With r²SCAN, we obtain for BaPt2S3 (space group P41212) (at 300 K) a lattice thermal conductivity (a) of 1.6 W/(m K), a lattice thermal conductivity (b) of 1.6 W/(m K) and a lattice thermal conductivity (c) of 1.2 W/(m K). Calculations on monoclinic AsIn3Se3 (space group No. 8) (at 300 K) with r²SCAN+rVV10 yield a lattice thermal conductivity (a) of 1.9 W/(m K), a lattice thermal conductivity (b) of 3.7 W/(m K) and a lattice thermal conductivity (c) of 1.8 W/(m K). Calculations on orthorhombic SSeSi (space group No. 65) (at 600 K) with r²SCAN+rVV10 yield a lattice thermal conductivity (a) of 0.49 W/(m K), a lattice thermal conductivity (b) of 0.35 W/(m K) and a lattice thermal conductivity (c) of 9.1 W/(m K). With r²SCAN+U, we obtain for Mg30NiVO32 (space group P4/mmm) (at 300 K) a lattice thermal conductivity (a) of 35 W/(m K), a lattice thermal conductivity (b) of 35 W/(m K) and a lattice thermal conductivity (c) of 34 W/(m K).